{"compound": "V4AuZnC2", "space_group": "P-6m2", "method": "r2SCAN meta-GGA", "elastic stiffness constant C11 [GPa]": 351, "elastic stiffness constant C12 [GPa]": 97.7, "elastic stiffness constant C13 [GPa]": 118, "elastic stiffness constant C33 [GPa]": 315, "elastic stiffness constant C44 [GPa]": 89.0}
{"compound": "Pd2Te", "space_group": "Pnma", "method": "r2SCAN meta-GGA", "elastic stiffness constant C44 [GPa]": 13.5, "elastic stiffness constant C55 [GPa]": 40.4, "elastic stiffness constant C66 [GPa]": 3.0}
{"compound": "BaCaMgF6", "space_group": "P-31c", "method": "r2SCAN meta-GGA", "elastic stiffness constant C11 [GPa]": 96.6, "elastic stiffness constant C12 [GPa]": 52.8, "elastic stiffness constant C13 [GPa]": 45.5, "elastic stiffness constant C33 [GPa]": 63.0, "elastic stiffness constant C44 [GPa]": 32.6, "elastic stiffness constant C15 [GPa]": 11.0}
{"compound": "BaMoN3", "space_group": "C2/m", "method": "r2SCAN meta-GGA", "elastic stiffness constant C11 [GPa]": 136, "elastic stiffness constant C12 [GPa]": 91.1, "elastic stiffness constant C13 [GPa]": 85.4, "elastic stiffness constant C22 [GPa]": 167, "elastic stiffness constant C23 [GPa]": 98.3, "elastic stiffness constant C33 [GPa]": 137}
{"compound": "La3RuPd", "space_group": "P-1", "method": "r2SCAN meta-GGA", "elastic stiffness constant C45 [GPa]": -2.7, "elastic stiffness constant C46 [GPa]": -2.3, "elastic stiffness constant C56 [GPa]": 0.3}
{"compound": "Hf2Se3S3", "space_group": "Pm", "method": "r²SCAN+rVV10 and r²SCAN", "elastic stiffness constant C11 [GPa]": 96.2, "elastic stiffness constant C12 [GPa]": 22.5, "elastic stiffness constant C13 [GPa]": 13.2, "elastic stiffness constant C22 [GPa]": 147, "elastic stiffness constant C23 [GPa]": 16.0, "elastic stiffness constant C33 [GPa]": 47.3}
{"compound": "C2H6N2S", "space_group": "P-1", "method": "r²SCAN+rVV10", "elastic stiffness constant C11 [GPa]": 26.6, "elastic stiffness constant C12 [GPa]": 9.5, "elastic stiffness constant C13 [GPa]": 7.3, "elastic stiffness constant C22 [GPa]": 20.8, "elastic stiffness constant C23 [GPa]": 11.8, "elastic stiffness constant C33 [GPa]": 13.6}
{"compound": "eta-Mo6Co6C", "method": "r2SCAN meta-GGA", "elastic stiffness constant C11 [GPa]": 426, "elastic stiffness constant C12 [GPa]": 181, "elastic stiffness constant C44 [GPa]": 85.0}